Simulation summary

K3Ta2BiO9 [P-3m1, trigonal]; HSE12; calculated smallest direct gap 3.908 eV
KCuSc2S4 [Cmcm, orthorhombic]; r²SCAN shifted to the HSE06 gap; calculated onset above band gap 0.42 eV; onset of direct absorption at 10 per μm 3.04 eV; direct absorption at 589 nm 1.4 per μm; efficiency of an ideal solar cell 0.5 μm thick by direct absorption 16.2 %
half-Heusler TiIrAs; PET-OMAD-S+D3(BJ) (machine-learned potential); lowest optical phonon at the zone centre (negative if imaginary) 201.3 cm⁻¹
K2MgB4N4H20 [I4_1/a, tetragonal], p-type conduction; r²SCAN + SOC (remark: The holes are so heavy that they may hop rather than move in bands, which the calculation assumes); Seebeck coefficient at 600 K (doping 1e+18 per cm³) 788 μV/K; Seebeck coefficient at 600 K (doping 1e+19 per cm³) 590 μV/K; Seebeck coefficient at 600 K (doping 1e+20 per cm³) 391 μV/K; Seebeck coefficient at 600 K (doping 1e+21 per cm³) 190 μV/K